Q: What does DFT-PBEsol give for a (100)-oriented CrK2FrO4 surface [I-42m, no. 121] (9.6 Å film) (remark: doubtful: the cell isn't fully relaxed)?
A: The E_surf is 0.34 J m-2.

Task: estimate the DFT (r2SCAN) result for a (20-1)-oriented WAs2 surface [C2/m, no. 12] (terminated by As over As and W).
Answer: E_surf 0.57 J m-2